Calculated properties

Calculations on A15 V3Au with DFT-LDA yield a ΔHf of -0.1 eV per atom.
Calculations on ScCoGe in Pnma with r2SCAN meta-GGA yield a ΔHf of -0.7 eV per atom.
Calculations on SrB2Se2S2 in Cc, No. 9 with r2SCAN meta-GGA yield a ΔHf of -1.0 eV per atom.
With r2SCAN meta-GGA, we obtain for cubic Laves phase LuCo2 in Fd-3m, No. 227 a ΔHf of -0.2 eV per atom.
With r2SCAN meta-GGA, we obtain for Nb2HfC in P63/mmc, No. 194 a ΔHf of -0.4 eV per atom.
With PET-OMAD-S (machine-learned potential), we obtain for Ru3Cu in P-6m2, No. 187 a ΔHf of 0.1 eV per atom.
With r2SCAN+rVV10, we obtain for Zr2O3Te in P4/nmm a ΔHf of -3.1 eV per atom.
Calculations on TiNb2CN2 in P-6m2 with DFT (PBE) yield a ΔHf of -0.9 eV per atom.
Calculations on Cs2AuH in P4/mmm with r2SCAN meta-GGA yield a ΔHf of -0.3 eV per atom.
Calculations on CrMoCN in P3m1, No. 156 with DFT (PBE) (remark: doubtful) yield a ΔHf of -0.2 eV per atom.
Calculations on BaRuB in P4/nmm, No. 129 (non-spin-polarized) with r2SCAN meta-GGA yield a ΔHf of -0.3 eV per atom.
With r2SCAN+D4, we obtain for Sc2CF2 in P-3m1, No. 164 a ΔHf of -2.7 eV per atom.
Calculations on Nb2CuC in P63/mmc with DFT (PBEsol) yield a ΔHf of -0.2 eV per atom.
Calculations on CsHg2ScCl6 in Cm, No. 8 with r2SCAN+rVV10 yield a ΔHf of -1.8 eV per atom.
With WC, we obtain for Cu3In2GaO6 in C2/m, No. 12 a ΔHf of -1.2 eV per atom.
Calculations on Ac in Fm-3m, No. 225 with r2SCAN meta-GGA yield a ΔHf of 0.0 eV per atom.
With r2SCAN meta-GGA, we obtain for BaSn4P5 in R-3m, No. 166 a ΔHf of -0.2 eV per atom.
With r2SCAN meta-GGA, we obtain for Pd5Cl14 in C2/m a ΔHf of -0.6 eV per atom.
Calculations on AgSbO3 in Fd-3m with r2SCAN+rVV10 yield a ΔHf of -1.2 eV per atom.
Calculations on Na3Ge3AsP2 in R3m with r2SCAN meta-GGA yield a ΔHf of -0.3 eV per atom.
With r2SCAN meta-GGA, we obtain for Mg3W2TeO12 in P2/c a ΔHf of -2.4 eV per atom.
Calculations on LiPO3 in Cc with r2SCAN meta-GGA yield a ΔHf of -2.4 eV per atom. As measured, LiPO3 (monoclinic, P2/c) has a formation enthalpy of -1254.8 kJ/mol (298 K).
With DFT (PBE), we obtain for ErRuSn in Imm2, No. 44 a ΔHf of -0.5 eV per atom.
With DFT-LDA, we obtain for MgRu2 in Fd-3m (remark: doubtful: it includes the strain energy of another functional's geometry) a ΔHf of 0.2 eV per atom.